Calculations on Ca₂Co₂N₃ in C2/m, monoclinic with PBEsol+DMFT yield a Sommerfeld coefficient γ of 21.091 mJ/(mol K²).
With PBEsol+DMFT, we obtain for ScPdAs₂ in P4/nmm, tetragonal a Sommerfeld coefficient γ of 5.224 mJ/(mol K²).
With PBEsol+DMFT, we obtain for ε-dititanium nitride (Ti2N) a Sommerfeld coefficient γ of 4.377 mJ/(mol K²).
Calculations on Nb3Fe8Zn in P3m1 with PBEsol+DMFT (remark: not the ground state) yield a Sommerfeld coefficient γ of 81.95 mJ/(mol K²).
Calculations on the (101̄0) surface plane of LaScNi₂Ga₂ in P3̄m1, trigonal (3.7 Å thick film) with PBEsol+DMFT yield a Sommerfeld coefficient γ of 10.674 mJ/(mol K²).
Calculations on Ti₃Co₃RuAl in C222₁, orthorhombic with PBEsol+DMFT yield a Sommerfeld coefficient γ of 29.776 mJ/(mol K²).
Calculations on LaFe₄Al₈ in I4/mmm, tetragonal (-2.25% biaxial strain parallel to (001), zero out-of-plane strain) with PBEsol+DMFT yield a Sommerfeld coefficient γ of 125.42 mJ/(mol K²).
With PBEsol+DMFT, we obtain for MoPO₅ in C2/c, monoclinic a Sommerfeld coefficient γ of 30.205 mJ/(mol K²).
With PBEsol+DMFT, we obtain for V2SSe3 in Pmn21 (-1.5% biaxial strain in the (001) plane) a Sommerfeld coefficient γ of 27.024 mJ/(mol K²).
Calculations on ScZrTiAl in P4/nmm with PBEsol+DMFT yield a Sommerfeld coefficient γ of 6.888 mJ/(mol K²).
With PBEsol+DMFT, we obtain for TaTiCo₃Cu in R3m, rhombohedral a Sommerfeld coefficient γ of 22.764 mJ/(mol K²).
With PBEsol+DMFT, we obtain for Ni₃Co in P6₃/mmc, hexagonal (+2.4% biaxial strain parallel to (0001), zero out-of-plane strain) a Sommerfeld coefficient γ of 105.48 mJ/(mol K²).
With PBEsol+DMFT, we obtain for BaRh₃Sn₂ in P6/mmm, hexagonal ((112̄0) in-plane biaxial strain of -1%) a Sommerfeld coefficient γ of 6.600 mJ/(mol K²).
With PBEsol+DMFT, we obtain for Hf4FeCuP2 in Pm (+2% uniaxial strain along [001]) a Sommerfeld coefficient γ of 13.656 mJ/(mol K²).
With PBEsol+DMFT, we obtain for MnP-type PdSn a Sommerfeld coefficient γ of 1.094 mJ/(mol K²).
Calculations on TaNiCo₂Cu₂ in Imm2, orthorhombic with PBEsol+DMFT yield a Sommerfeld coefficient γ of 27.228 mJ/(mol K²).
With PBEsol+DMFT, we obtain for Co₂Pd₄NiPt in Pm, monoclinic a Sommerfeld coefficient γ of 161.76 mJ/(mol K²).
Calculations on Co2AlSi in Immm with PBEsol+DMFT yield a Sommerfeld coefficient γ of 21.960 mJ/(mol K²).
Calculations on MoCoGe in Pnma (at 6 GPa) with PBEsol+DMFT yield a Sommerfeld coefficient γ of 7.503 mJ/(mol K²).
Calculations on Ti₅Ir₆Cu in Immm, orthorhombic with PBEsol+DMFT yield a Sommerfeld coefficient γ of 19.74 mJ/(mol K²).
With PBEsol+DMFT, we obtain for BaCoGe in P4/nmm a Sommerfeld coefficient γ of 7.218 mJ/(mol K²).
With PBEsol+DMFT, we obtain for hcp titanium (Ti) (-2.4% axial strain in the [11̄00] direction) a Sommerfeld coefficient γ of 2.827 mJ/(mol K²). In the lab, unstrained Ti (P63/mmc) shows a Sommerfeld coefficient of 3.35 mJ/(mol K²) (normal state, low-temperature heat capacity).
Calculations on HfVSe₂Te₂ in P6̄m2, hexagonal (in the unit cell of HfMoSe₂Te₂) with PBEsol+DMFT yield a Sommerfeld coefficient γ of 24.984 mJ/(mol K²).
Calculations on the (100) surface plane of TaCo₅ in Cmmm, orthorhombic (3.6 Å thick film) with PBEsol+DMFT yield a Sommerfeld coefficient γ of 165.06 mJ/(mol K²).